[r2SCAN meta-GGA] MgZn3O4 in Pmn21, neutral vacant Mg site (Vac_Mg), Mg-rich growth conditions: formation energy = 8.7 eV
[r2SCAN+rVV10 with HSE06 band edges] Fd-3m ZnGa2O4(100) on I-42m Cu2ZnSiTe4(001): valence offset (film less substrate) = -3.22 eV, conduction offset (film less substrate) = 0.318 eV
[r2SCAN+D3] alpha-nickel monosulfide (remark: D3 may have made this false): elastic constant C33 = 188 GPa, elastic constant C44 = 45.8 GPa, elastic constant C66 = 58.4 GPa
[r2SCAN meta-GGA] Na3Ca3GaP4 in P63mc: strongest infrared line = 205 cm-1, strongest infrared line's intensity = 1387 km/mol, total infrared intensity = 4841 km/mol, highest polar longitudinal frequency = 359 cm-1
[r2SCAN+SOC] Ag5(AsO4)F2 in Amm2 (remark: The undoped crystal's own electrons and holes change the coefficient by 10 μV/K or more up to 10²⁰ per cm³ at 300 K, up to 10²⁰ at 600 K and up to 10²¹ at 900 K, and the second set's often at heavier doping and lower temperature too. Those values, of which some even have their sign reversed, hang on the gap, and on giving electrons and holes the same relaxation time. r2SCAN usually makes a gap too narrow. HSE06 gives these bands a gap of 1.15 eV): undoped Seebeck coefficient (300 K) = -80 μV/K, undoped Seebeck coefficient (600 K) = -69 μV/K, undoped Seebeck coefficient (900 K) = -74 μV/K
[MVS] BaCrF6 in R-3m, (0001) biaxial strain, ε = +1%: magnetic moment = 0.2 μB per atom
[r2SCAN+rVV10] GdCu16Cd8Sn7Te23S8I in P1: bulk modulus = 53 GPa
[r2SCAN+rVV10] K2Hg3Ge2S8 in C2: elastic constant (C11) = 43.6 GPa, elastic constant (C12) = 20.0 GPa, elastic constant (C13) = 18.0 GPa, elastic constant (C22) = 30.4 GPa, elastic constant (C23) = 16.0 GPa, elastic constant (C33) = 53.5 GPa
[HSE06+BSE] RbBrF2 in P63/mmc, +1% biaxial strain in the (0001) plane: binding energy of the lowest direct exciton = 3.717 eV, energy of the lowest bright exciton = 3.242 eV
[r2SCAN meta-GGA] LuIrO4 in Pnnm: volume = 13 Å³ per atom
[HSE06 hybrid DFT] TlNdS2 in R-3m, p-type carriers: highest power factor over relaxation time (with a coefficient of at least 100 microvolt per K, 900 K) = 13 ×10¹⁰ W/(m K² s)
[HSE06 hybrid DFT] hafnium zirconate in Pc, Al-La pair (Al_Hf–La_Hf), ordered alloy phase: net spin moment (charge -2) = 0 μB
[r2SCAN meta-GGA] CaY2Ni9 in R3m: magnetisation = 0.15 T, spin polarisation at Fermi level = -30 %
[PET-OMAD-S (machine-learned potential)] Ca2PdCuP2 in P-6m2: shear modulus (Hill average) = 41.83 GPa, Young's modulus (Hill average) = 107.0 GPa, elastic constant C11 = 178.4 GPa, elastic constant C12 = 85.75 GPa, elastic constant C13 = 39.49 GPa, elastic constant C33 = 96.85 GPa
[r2SCAN+rVV10] Cs5OBrCl2 in Immm: formation energy = -1.9 eV per atom
[r2SCAN meta-GGA] BaPbCdO2Cl2 in Cm: hole mass (harmonic mean over directions) = 2.072 m_e